Cs2As4O7 (Pmma) was studied in HSE06, where its theoretical minimum direct energy gap equals 4.12 eV.